Calculated properties

Task: estimate the DFT-HSE06 result for Cd₄MgS₃Te₂ [Cm, #8].
Answer: unit cell volume 573.7 Å³ and number of atoms in the cell 20

Q: What does SevenNet-0 (machine-learned potential) give for Ba₂SrY₃Ag₃Sn₃ [Imm2, #44]?
A: The unit cell volume is 725.5 Å³ and the number of atoms in the cell is 24.

Q: What does DFT-r2SCAN give for SrBe₄O₅ [Cmm2, #35]?
A: The unit cell volume (20 atoms) is 211.6 Å³.

Task: estimate the DFT-r2SCAN result for Cu4ZnSi [Cmcm].
Answer: unit cell volume 306.0 Å³ and number of formula units Z 4

Task: estimate the DFT-r2SCAN result for ScZr2AlC [P4/mmm].
Answer: unit cell volume 91.40 Å³ and number of formula units Z 1

Q: What does PET-OMat-S (machine-learned potential) give for Cd₃S₂Se [I-4m2, #119]?
A: The unit cell volume (Z = 2) is 328.3 Å³.

Q: What does DFT-PBEsol give for Cs₃TeO₃F₃ [R3, #146]?
A: The unit cell volume (hexagonal axes) is 637.6 Å³ and the number of atoms in the cell is 30.

Task: estimate the WC result for KZnBi [P4/nmm].
Answer: unit cell volume (Z = 2) 180.3 Å³ and volume per atom 30.04 Å³

Q: What does PET-MAD-S 1.6 (machine-learned potential) give for Hf₂NbCN [R3m, #160]?
A: The unit cell volume (hexagonal axes) is 205.1 Å³ and the number of atoms in the cell is 15.

Task: estimate the DFT-r2SCAN result for CdAsP [I2₁2₁2₁, #24].
Answer: unit cell volume (12 atoms) 286.3 Å³

Q: What does DFT-PBEsol give for SrPtSi [P213]?
A: The unit cell volume (Z = 4) is 272.1 Å³ and the volume per atom is 22.68 Å³.

Task: estimate the DFT-PBEsol result for Rb₂K₂Ag₂AsP [P1, #1].
Answer: unit cell volume (8 atoms) 236.2 Å³

Q: What does r²SCAN+rVV10 give for RaThBr₆ [P-31c, #163]?
A: The unit cell volume is 648.8 Å³ and the number of atoms in the cell is 16.

Task: estimate the DFT-r2SCAN result for Zn₂Cd₂SeTe₃ [Amm2, #38].
Answer: unit cell volume 483.3 Å³ and number of formula units Z 2

Q: What does EAM (force field) give for TaW₃ [Cmcm, #63]?
A: The unit cell volume (16 atoms) is 260.8 Å³.

Q: What does DFT-r2SCAN give for ordered Mg₀.₂₅Zn₀.₇₅S [I-42m, #121]?
A: The unit cell volume (16 atoms) is 325.1 Å³ and the volume per atom is 20.32 Å³.

Task: estimate the PET-OMat-S (machine-learned potential) result for Ti₄AuZn [C2/m, #12].
Answer: unit cell volume (Z = 2) 202.0 Å³

Q: What does DFT-r2SCAN give for Cd2ZnO3 [Cc]?
A: The unit cell volume is 350.3 Å³, the number of atoms in the cell is 24 and the volume per atom is 14.60 Å³.

Task: estimate the SevenNet-0 (machine-learned potential) result for BaIrGe [P4/nmm].
Answer: unit cell volume (Z = 2) 174.8 Å³

Task: estimate the DFT-r2SCAN result for Pa3BiN [Pm-3m].
Answer: unit cell volume (5 atoms) 108.8 Å³

Task: estimate the PET-OMat-S (machine-learned potential) result for cubic Hf₃N₄.
Answer: unit cell volume (28 atoms) 302.8 Å³

Task: estimate the LAK result for SrHF [F-43m].
Answer: unit cell volume 198.8 Å³ and number of formula units Z 4

Q: What does r²SCAN+rVV10 give for Ta₂WTe₆ [C2/m, #12]?
A: The unit cell volume (Z = 2) is 484.4 Å³.

Q: What does DFT-PBE give for ordered AlAs₀.₅Sb₀.₅ [R3m, #160]?
A: The unit cell volume (hexagonal axes, 12 atoms) is 320.9 Å³.